Al2Ga2P2BiSb (space group Pmm2) by HISS → lowest zone-center optical phonon frequency (negative if imaginary) 58.11 1/cm